DFT results

With r2SCAN+rVV10, we obtain for amorphous Hf48Y20Al17La15 oxynitride with 50% N (remark: a learned potential made the glass) a Cahill-Pohl minimum thermal conductivity at 300 K of 0.85 W/(m K), a Cahill-Pohl minimum thermal conductivity at high temperature of 0.93 W/(m K), a longitudinal speed of sound of 4.83 km/s and a transverse speed of sound of 2.50 km/s.